First-principles data

Formula	Symmetry	Case	Theory	Remark	Formation enthalpy [eV/atom]	observed
rhenium hafnium selenide ReHfSe$_{4}$	Cmmm, orthorhombic	-	PBEsol	-	-0.47	-
Sr$_{5}$Pt$_{2}$ intermetallic	C2/c, monoclinic	-	r2SCAN	-	-0.63	-
lithium uranium nitride LiUN$_{2}$	I4$_{1}$/amd, tetragonal	-	r2SCAN	-	-1.43	-
Ta2C	Pbcn	-	r2SCAN	-	-0.65	Ta2C (P-3m1): formation enthalpy = -0.71985 eV/atom (298.15 K)
Li$_{3}$In$_{2}$Se$_{4}$F	I-4m2, tetragonal	-	r2SCAN	-	-1.40	-
lanthanum gallium germanide LaGa$_{2}$Ge$_{2}$	P-3m1, trigonal	-	optB88-vdW	-	-0.45	-
Zr6IrAs2	P-62m	-	r2SCAN	-	-0.94	-
ScPt$_{2}$Zn intermetallic	I4/mmm, tetragonal	-	vdW-DF-cx	-	-1.03	-
rock-salt CaTe	Fm-3m	-	OFR2	-	-1.77	formation enthalpy = -63 kcal/mol
Cs2URu3O12	#166	-	r2SCAN	-	-1.75	-
Fe$_{4}$Ti$_{2}$SiGe	P4/mmm, tetragonal	periodic 3/3 multilayer	SCAN+rVV10	doubtful: it includes the strain energy of another functional's geometry	-0.59	-
Al$_{2}$GeSe	Pna2$_{1}$, orthorhombic	-	r2SCAN	-	-0.43	-
calcium zinc oxide Ca$_{3}$ZnO	I4/mcm, tetragonal	-	r2SCAN	-	-1.34	-
Cu2MgGeO4	C2/m	-	r2SCAN	-	-1.64	-
tetragonal Nb$_{5}$Ge$_{3}$	-	-	PET-MAD (a learned potential that was trained on r2SCAN), at its own relaxed structure and not DFT's	-	-0.54	-
V6SnGe	Pm-3	-	r2SCAN	-	-0.23	-